Calculated properties

| crystal | symmetry | system | method | remark | magnetization M [μ_B/atom] | experiment |
|---|---|---|---|---|---|---|
| C12H8Br2CoN4 | P-1 | - | r²SCAN+rVV10 | - | 0.00 | - |
| Sc9Te2 | Cmc21 | - | r2SCAN meta-GGA | - | 0.01 | - |
| cubic SmRh2 | Fd-3m | - | vdW-DF-cx | 4f moments left out | 0.00 | saturation moment per atom = 0.177 μB (cubic Laves) |
| rhombohedral AgMnSe2(11-20) surface | R3m | 5.5 Å film | HISS | not the ground state | 1.00 | - |
| Ni3V2O8 | Cmce | - | r²SCAN+D3 | - | 0.15 | - |
| tetragonal NbNi14Sn | P4/mmm | - | r2SCAN meta-GGA | - | 0.39 | - |
| monoclinic KV(SO4)2 | C2/m | - | r²SCAN+U | - | 0.00 | - |
| triclinic Cu3AuF8 | P-1 | - | r2SCAN meta-GGA | - | 0.00 | - |
| triclinic La3TiO6 | P-1 | - | r²SCAN+U | the magnetic order is undecided | 0.10 | - |
| monoclinic Ti2VZn2 | C2/m | - | r2SCAN meta-GGA | - | 0.00 | - |
| orthorhombic Cs3RuO3 | Cmcm | - | r²SCAN+rVV10 | - | 0.00 | - |
| NaInSb2 | Aem2 | - | r²SCAN+rVV10 | - | 0.00 | - |
| cubic TaCoCuGa | F-43m | - | r2SCAN meta-GGA | - | 0.00 | - |
| tetragonal Ta4BeAl | P4/mcc | - | r²SCAN+rVV10 | - | 0.00 | - |
| LaFeNi8Ge4 | I4/mcm | - | r2SCAN meta-GGA | - | 0.00 | - |
| BaCu3PSe5 | P63/mmc | - | r2SCAN meta-GGA | - | 0.02 | - |
| Ti5Co4Ag | P4/mmm | - | r2SCAN meta-GGA | - | 0.47 | - |
| CoNi6Ga | P4/mmm | - | r2SCAN meta-GGA | - | 0.68 | - |
| cubic NaSrZrSbO6 | F-43m | - | r²SCAN+rVV10 | - | 0.00 | - |
| monoclinic Sr2FeMoO6 | P2_1/c | - | r²SCAN+U | - | 0.40 | Sr2FeMoO6 (tetragonal double perovskite, I4/m): saturation moment per atom = 0.326 μB (5 K, 11.69% Fe/Mo antisite defects) |
| monoclinic SrF3 | P2_1/m | - | r2SCAN meta-GGA | - | 0.00 | - |
| tetragonal BaAg2Sn2 | I4/mmm | - | r2SCAN meta-GGA | - | 0.00 | - |
| triclinic MoBr2Cl3 | P-1 | - | r²SCAN+U+rVV10 | the magnetic order is undecided | 0.17 | - |
| rhombohedral Mg2CdPuO6 | R3 | - | r2SCAN meta-GGA | - | 0.20 | - |
| monoclinic Na2CuPt2O6 | C2/m | - | r²SCAN+U | - | 0.00 | - |
| triclinic Tl2HgUBr6 | P1 | - | r²SCAN+U | - | 0.20 | - |
| SrV2O5 | Pmmn | - | r²SCAN+U | - | 0.00 | - |
| orthorhombic Y5ScMg6 | Cmmm | - | r2SCAN meta-GGA | - | 0.02 | - |
| RaLa2Cr2TiO9 | Cmmm | - | r²SCAN+U | - | 0.00 | - |
| Cu2Sb-type MnAlGe | - | +1% biaxial strain in the (110) plane | DFT (PBEsol) | - | 0.61 | unstrained MnAlGe (Cu2Sb type, P4/nmm): saturation moment per atom = 0.567 μB (spontaneous moment) |
| orthorhombic C6H4N2O7U | P2_12_12_1 | - | r²SCAN+rVV10 | - | 0.00 | - |
| cubic FeSi64 | P-43m | - | r2SCAN meta-GGA | - | 0.00 | - |